First-principles data

When Al2FeHf4O (space group P-3m1) is calculated with TASK (remark: another spin order may be lower), the magnetic moment per formula unit is 0.79 μB.
We ran DFT (r2SCAN) on RbReO4 (space group I41/amd) and found that its magnetic moment per formula unit is 0.00 μB.
When CrScC2 (space group Pmmn) is calculated with DFT-PBE, the magnetic moment per formula unit is 0.6 μB.
When WPb2O5 (space group C2/m) is calculated with DFT (r2SCAN), the magnetic moment per formula unit is 0.00 μB.
When hR24-WB3 (space group R-3m) is calculated with DFT (r2SCAN), the magnetic moment per formula unit is 0.00 μB.
We ran r2SCAN+U on TiHf2O6 (space group P42/mnm) and found that its magnetic moment per formula unit is 0.00 μB.
When B2O3 (space group Cmcm) is calculated with DFT (r2SCAN), the magnetic moment per formula unit is 0.00 μB.
When ThMg8Si7F48 (space group R-3) is calculated with DFT (r2SCAN), the magnetic moment per formula unit is 0.00 μB.
When KCo4O8 (space group P21/c) is calculated with DFT (r2SCAN) (remark: the magnetic order is undecided), the magnetic moment per formula unit is 3.00 μB.
When NaFeO3 (space group Fd-3m) is calculated with r2SCAN+U, the magnetic moment per formula unit is 3.0 μB.
When greenockite (CdS) is calculated with r2SCAN+rVV10, the magnetic moment per formula unit is 0.00 μB.
We ran DFT (r2SCAN) on GdLiTe2 (space group R-3m) and found that its magnetic moment per formula unit is 0.00 μB.
We ran hybrid DFT (HSE06) on LaSbS4 (space group Pc) and found that its magnetic moment per formula unit is 0.00 μB.
When SrSiF6 (space group R-3) is calculated with DFT (r2SCAN), the magnetic moment per formula unit is 0.00 μB.
When sudburyite (PdSb) (space group P63/mmc) is calculated with r2SCAN+rVV10, the magnetic moment per formula unit is 0.00 μB.
We ran MS0 on Ce2GeBr2 (space group P-3m1) (remark: another spin order may be lower) and found that its magnetic moment per formula unit is 2.00 μB.
When ZnHgGeTe4 (space group I-4) is calculated with r2SCAN+rVV10, the magnetic moment per formula unit is 0.00 μB.
We ran DFT (r2SCAN) on Al2NbTi2 (space group C2/m) and found that its magnetic moment per formula unit is 0.00 μB.
When GaInZn3N4 (space group R3m) is calculated with DFT (r2SCAN), the magnetic moment per formula unit is 0.00 μB.
When GaDy (space group Cmcm) is calculated with DFT (r2SCAN) (remark: 4f moments left out), the magnetic moment per formula unit is 0.23 μB.
We ran DFT (r2SCAN) on NiRu2Os7Cu6Zn2H2 (space group P3m1) and found that its magnetic moment per formula unit is 0.00 μB.
When Np2CaLiO8 (space group Cm) is calculated with r2SCAN+U, the magnetic moment per formula unit is 1.00 μB.
When AuCaC4 (space group P6/mmm) is calculated with DFT (r2SCAN), the magnetic moment per formula unit is 0.00 μB.
When Ru5Ti3 (space group Im-3m) is calculated with DFT-PBE (remark: another spin order may be lower), the magnetic moment per formula unit is 1.51 μB.